Calculated properties

DFT-r2SCAN run on KYbO2 [P63/mmc] finished: energy above hull = 0.0 meV/atom, cohesive energy = 4.91 eV/atom, density = 6.60 g/cm³, formation energy with spin-orbit coupling = -2.803 eV/atom; vs measured: KYbO2 (α-NaFeO2 type, R-3m): density = 6.54 g/cm³ (powder, directly measured, not X-ray density)
HSE06 with spin–orbit coupling run on Al2InP3 [Cc, monoclinic], hole transport finished: Seebeck coefficient at 900 K (doping 1e+18 per cm³) = 719 μV/K, Seebeck coefficient at 900 K (doping 1e+19 per cm³) = 520 μV/K, Seebeck coefficient at 900 K (doping 1e+20 per cm³) = 325 μV/K, Seebeck coefficient at 900 K (doping 1e+21 per cm³) = 142 μV/K
r2SCAN+rVV10 run on CuNi2PdSc4 [R-3m, rhombohedral], (10-10) biaxial strain, ε = +0.5% finished: volume = 16.4 Å³/atom
DFT-r2SCAN run on La2O6RuZn [R-3, rhombohedral] finished: electron mass (in the ab plane) = 2.7 m_e, electron mass (along c) = 2.1 m_e
DFT-r2SCAN run on HfK2Li2Se4 [C2/m, monoclinic] finished: elastic constant (C46) = 2.7 GPa
r2SCAN+rVV10 run on Ba6Hf5S16 [I4/mmm, tetragonal] finished: bulk over shear modulus = 1.82, longitudinal sound speed = 4.93 km/s, transverse sound speed = 2.78 km/s, mean sound speed = 3.09 km/s, Debye temperature = 313 K, minimum lattice thermal conductivity = 0.68 W/(m K)
DFT-HSE06 run on ClNdO4Sb2 [P4/mmm, tetragonal] finished: largest spin moment on one atom = 2.827 μB
r2SCAN with HSE06 band edges run on Ta on In2AsP(001) (remark: this method failed a lab check: a barrier's change between two contacts on one III–V crystal; this method failed a lab check: a barrier's change between two nitrides or other such compounds on Si or Ge) finished: electron barrier = 0.0705 eV, hole barrier = 0.680 eV
DFT-r2SCAN run on PdPtZn2 [Fm-3m, cubic] finished: states at Fermi level with spin-orbit coupling = 0.36 per eV per atom
r2SCAN+U run on Na2LiPuCl6 [R3] finished: sizes of spin moments (with spin-orbit coupling, Pu) = 4.54 μB, net spin moment (with spin-orbit coupling) = 4.85 μB per formula unit
r2SCAN with spin–orbit coupling run on ordered Mg0.25Hg0.75Te [P-43m, cubic], hole transport (remark: The undoped crystal's own electrons and holes change the coefficient by 10 μV/K or more up to 10¹⁸ per cm³ at 300 K, up to 10¹⁹ at 600 K and up to 10¹⁹ at 900 K, and the second set's often at heavier doping and lower temperature too. Those values, of which some even have their sign reversed, hang on the gap, and on giving electrons and holes the same relaxation time. r2SCAN usually makes a gap too narrow. HSE06 gives these bands a gap of 0.48 eV) finished: highest power factor over relaxation time (300 K) = 5.3 ×10¹⁰ W/(m K² s), highest power factor over relaxation time (600 K) = 15 ×10¹⁰ W/(m K² s), highest power factor over relaxation time (900 K) = 32 ×10¹⁰ W/(m K² s)
r2SCAN+rVV10 run on MoSbTa [P4/nmm, tetragonal] finished: quadrupole coupling size (Mo) = 1.10 MHz, highest NQR line (Mo) = 0.330 MHz, field gradient Vzz (Sb) = -12.4 ×10²¹ V/m², field gradient's asymmetry (Sb) = 0.00, quadrupole coupling size (Sb) = 163 MHz, highest NQR line (Sb) = 49.0 MHz
r2SCAN+rVV10 run on Cl5CsSn2 [I4/mcm, tetragonal] (remark: has imaginary modes) finished: most imaginary phonon frequency = -37 cm-1, highest phonon frequency = 265 cm-1, highest longitudinal phonon frequency at gamma = 265 cm-1
DFT-r2SCAN run on Au7SnSr2 [P-4m2, tetragonal] finished: resistivity times mean free path along worst axis = 36.1 ×10⁻¹⁶ Ω m²
DFT-r2SCAN run on Ba3InRhO6 [R-3c] finished: energy above hull = 0.0 meV/atom, cohesive energy = 5.13 eV/atom, density = 6.95 g/cm³
r2SCAN+U+rVV10 run on CrF3Ga [P-1, triclinic] finished: electron mass within layers = 0.40 m_e, electron density of states mass = 2.5 m_e, effective density of conduction states at 300 K = 9.7e+19 per cm³, distance to the next conduction band of its spin = 0.47 eV, hole mass = 0.56 m_e, hole mass within layers = 0.39 m_e
DFT-r2SCAN run on B4TbW [Pbam, orthorhombic] finished: rms displacement along one axis at 0 K (Tb) = 0.028 Å, rms displacement along one axis at 0 K (W) = 0.024 Å, rms displacement along one axis at 0 K (B) = 0.052 Å
DFT-PBEsol run on Ag2GeS4Sr [I222, orthorhombic] finished: lowest optical phonon at the zone centre (negative if imaginary) = 50.09 cm⁻¹, mean lattice thermal conductivity at 300 K = 0.692 W/(m K), mean lattice thermal conductivity at 300 K with a single isotope of each element = 0.694 W/(m K)
DFT-r2SCAN run on AgGePd14 [Amm2, orthorhombic] finished: net moment = 0.20 μB/atom
DFT-r2SCAN run on InN2Ti [P3, trigonal] finished: density = 6.33 g/cm³, energy above competing phases = 133 meV/atom, cohesive energy = 5.07 eV/atom, states at Fermi level = 0.21 per eV per atom
r2SCAN+rVV10 run on AuBaPSr [F-43m, cubic], 197Au Mössbauer spectrum finished: quadrupole splitting (Au) = 0.00 mm/s
DFT-r2SCAN run on Al2U [Fd-3m, cubic] finished: plasma frequency = 3.79 eV, rms Fermi velocity = 3.68 ×10⁵ m/s, resistivity times mean free path = 13.3 ×10⁻¹⁶ Ω m²
PBEsol, from the optical spectrum run on kotulskite (PdTe) [P63/mmc], wavelength: 633, thickness: 10 finished: plasma energy of the free electrons = 5.93 eV
r2SCAN+rVV10 run on amorphous Ge36Se37Te27 (remark: a learned potential made the glass) finished: density = 4.760 g/cm³, Young's modulus = 19.706 GPa, mean coordination = 2.743, mean bond length = 2.501 Å, formation energy = -0.088 eV/atom
r2SCAN+rVV10 run on As2MgSr2 [Ibam, orthorhombic] finished: lattice thermal conductivity along a at 300 K by the Boltzmann equation in r2SCAN = 2.55 W/(m K), lattice thermal conductivity along b at 300 K by the Boltzmann equation in r2SCAN = 2.06 W/(m K), lattice thermal conductivity along c at 300 K by the Boltzmann equation in r2SCAN = 3.28 W/(m K), free path beyond which half of the heat is carried at 300 K by the Boltzmann equation in r2SCAN = 13.6 nm, mean lattice thermal conductivity with one isotope of each element at 300 K by the Boltzmann equation in r2SCAN = 2.66 W/(m K), share of the heat-carrying phonons' scattering that is by four-phonon collisions at 300 K by the Boltzmann equation in r2SCAN = 8.4 %
r2SCAN+U run on O9P2SiV [P4/ncc, tetragonal] finished: rms displacement along one axis at 298 K (V) = 0.072 Å, rms displacement along one axis at 298 K (Si) = 0.076 Å, rms displacement along one axis at 298 K (P) = 0.073 Å, rms displacement along one axis at 298 K (O) = 0.102 Å
DFT-HSE06 run on tetragonal CuGaTe2(110)/tetragonal ZnSnAs2(110) interface (remark: not checked against measurements) finished: valence offset (film less substrate) = 0.17 eV, conduction offset (film less substrate) = 0.71 eV
r2SCAN with spin–orbit coupling run on Ba2O5Se [I4mm, tetragonal], hole transport (remark: The holes are so heavy that they may hop rather than move in bands, which the calculation assumes) finished: Seebeck coefficient at 900 K (doping 1e+18 per cm³) = 819 μV/K, Seebeck coefficient at 900 K (doping 1e+19 per cm³) = 621 μV/K, Seebeck coefficient at 900 K (doping 1e+20 per cm³) = 422 μV/K, Seebeck coefficient at 900 K (doping 1e+21 per cm³) = 222 μV/K
DFT-r2SCAN run on BiEuO5V [P-1, triclinic] finished: electrons per atom (filled shells, Eu 5d) = 0.8, band centre from the Fermi level (filled shells, Eu 5d) = -5.72 eV, electrons per atom (filled shells, Eu 4f) = 6.8, band centre from the Fermi level (filled shells, Eu 4f) = -0.26 eV, electrons per atom (filled shells, Bi 6s) = 1.7, band centre from the Fermi level (filled shells, Bi 6s) = -10.87 eV
DFT-PBEsol run on In3La4Ni [Pmm2, orthorhombic] finished: volume = 28.9 Å³/atom
DFT-r2SCAN run on Fe4Ge2Hf [P42/mnm, tetragonal] finished: sizes of spin moments (with spin-orbit coupling, Hf) = 0.20 μB, sizes of spin moments (with spin-orbit coupling, Fe) = 2.56 μB, net spin moment (with spin-orbit coupling) = 9.49 μB per formula unit
r2SCAN+rVV10 run on C10H16Cl5Cu3N4Se2 [C2/c, monoclinic] finished: field gradient Vzz (Se) = -65.9 ×10²¹ V/m², field gradient's asymmetry (Se) = 0.30